Computed values

Compound & Space group & System & Theory & Result \\
\hline
GaPS2Se2 & C2 & - & LDA & wavenumber of the lowest-lying optical phonon at the Brillouin zone centre (negative if imaginary) 54.69 cm-1 \\
monoclinic VRh & P2/m, No. 10 & ε$_{biax}$ = +2% in the (001) plane, all other strains zero & PET-OMat-S (machine-learned potential) & wavenumber of the lowest-lying optical phonon at the Brillouin zone centre (negative if imaginary) 100.5 cm-1 \\
triclinic LiAgHgSiSe$_{3}$Te & P1, No. 1 & - & HSE06 & wavenumber of the lowest-lying optical phonon at the Brillouin zone centre (negative if imaginary) 26.69 cm-1 \\
InGa2P3 & P63mc & - & r2SCAN & wavenumber of the lowest-lying optical phonon at the Brillouin zone centre (negative if imaginary) 41.28 cm-1; lattice thermal conductivity at 300 K, averaged over x, y and z 44.18 W/mK; 300 K lattice thermal conductivity (LTC) transverse to the c axis 48.68 W/mK; directionally averaged lattice thermal conductivity at 300 K without isotope scattering 45.91 W/mK \\
orthorhombic Ga$_{2}$BiSbO$_{8}$ & Immm, No. 71 & at the lattice parameters of Al$_{2}$BiSbO$_{8}$ & MACE-MPA-0 (machine-learned potential) & wavenumber of the lowest-lying optical phonon at the Brillouin zone centre (negative if imaginary) 68.94 cm-1 \\
monoclinic Mg$_{3}$Zn$_{2}$S$_{5}$ & C2/m, No. 12 & - & PBEsol & wavenumber of the lowest-lying optical phonon at the Brillouin zone centre (negative if imaginary) 69.98 cm-1; average high-frequency dielectric constant 7.086; directionally averaged long-wavelength refractive index 2.662 \\
YRu & P63/mmc & - & r2SCAN & wavenumber of the lowest-lying optical phonon at the Brillouin zone centre (negative if imaginary) 83.26 cm-1; phonon-limited in-plane resistivity ρ$_{ab}$ at 300 K 55.06 uOhm cm; phonon-limited resistivity along the c axis at 300 K 2.815 uOhm cm; total EPC strength λ 0.368; electronic MFP λ$_{e}$ (T = 300 K) 16.02 nm \\
AgCuCdGeS4 & I-4 & - & PET-MAD-S 1.6 (machine-learned potential) & wavenumber of the lowest-lying optical phonon at the Brillouin zone centre (negative if imaginary) 43.26 cm-1 \\
tetragonal Ta$_{2}$CuAl & I4/mmm, No. 139 & - & PET-OMAD-S (machine-learned potential) & wavenumber of the lowest-lying optical phonon at the Brillouin zone centre (negative if imaginary) 129.8 cm-1 \\
hexagonal ScTiN & P-6m2, No. 187 & at the lattice parameters of ScZrN & r2SCAN & wavenumber of the lowest-lying optical phonon at the Brillouin zone centre (negative if imaginary) 64.21 cm-1 \\
trigonal CGe$_{3}$Si$_{8}$ & P3m1, No. 156 & - & PET-OMAD-S (machine-learned potential) & wavenumber of the lowest-lying optical phonon at the Brillouin zone centre (negative if imaginary) 51.96 cm-1 \\
monoclinic HgZn$_{5}$S$_{4}$Te$_{2}$ & Cm, No. 8 & - & HSE06 & wavenumber of the lowest-lying optical phonon at the Brillouin zone centre (negative if imaginary) 37.29 cm-1 \\
cubic CaSiO3 perovskite & Pm-3m & +4.5% biaxial strain in the (110) plane, other dimensions held & HSE06 & wavenumber of the lowest-lying optical phonon at the Brillouin zone centre (negative if imaginary) 123.8 cm-1 \\
monoclinic W$_{3}$CuAl$_{2}$ & P2/m, No. 10 & - & PBEsol & wavenumber of the lowest-lying optical phonon at the Brillouin zone centre (negative if imaginary) -32.92 cm-1 \\
tetragonal AgCuTlInTe$_{4}$ & I-4, No. 82 & - & BEEF-vdW & wavenumber of the lowest-lying optical phonon at the Brillouin zone centre (negative if imaginary) 30.42 cm-1 \\
orthorhombic Au$_{3}$PSe$_{4}$ & Pmn2$_{1}$, No. 31 & - & PBEsol & wavenumber of the lowest-lying optical phonon at the Brillouin zone centre (negative if imaginary) 13.09 cm-1 \\